Simulation summary

MoAlSi in P3₂12 by PBEsol, at 300 K with vibrations => PBEsol volume at 300 K including vibrational effects 14.18 Å³ per atom
ZrNb in P4/mmm by PBEsol, at 300 K with vibrations => PBEsol volume at 300 K including vibrational effects 19.95 Å³ per atom